Computed values

We ran DFT-HSE06 on HfZr3Ta2Nb2Ge4 in C2 and found that its cell volume V is 442.6 Å³, its number of atoms in the cell is 24 and its volume per atom is 18.44 Å³.